Calculated properties

Calculations on tetragonal VTaTi2N2 in P4mm (biaxially strained by -0.5% in the (100) plane) with DFT-r2SCAN yield a 589 nm reflectivity of 53.91 %, an index of refraction n for 589 nm light of 2.842, a k (589 nm) of 3.147, an index of refraction n for 193 nm light of 1.691 and a k (193 nm) of 2.326. With HSE06+BSE, we obtain for Cs2LaYO4 in P2/m a 589 nm reflectivity of 11.35 % and an index of refraction n for 589 nm light of 2.016.